{"compound": "MoTe2 (001) [P21/m] on a ZnF2 (100) [P42/mnm] substrate", "method": "r²SCAN+rVV10 with HSE06 band edges", "remark": "this method failed a lab check: a barrier's change between two metals on one substrate", "n-SBH [eV]": 1.02, "p-SBH [eV]": 5.13}
{"compound": "yttrium aluminum nitride (YAlN2)", "space_group": "P3m1, No. 156", "method": "DFT-HSE06", "computed lowest direct band-gap energy E_dir [eV]": 3.613}